When rutile-type calcium dibromide (P42/mnm, tetragonal) is calculated with DFT (r2SCAN), the volume of the unit cell (Z = 2) is 202.7 Å³ and the volume per atom is 33.78 Å³.

When HfSn3S8 (R-3m, rhombohedral) is calculated with MACE-MPA-0 (machine-learned potential), the volume of the unit cell (hexagonal axes, 36 atoms) is 862.3 Å³ and the volume per atom is 23.95 Å³.

We ran DFT-PBEsol on cubic BaMoO3 and found that its conventional cell volume is 64.54 Å³ and its number of atoms in the cell is 5.

We ran DFT (LDA) on Pb2AlNbO6 (Pmm2, orthorhombic) and found that its unit cell volume is 118.8 Å³ and its number of atoms in the cell is 10.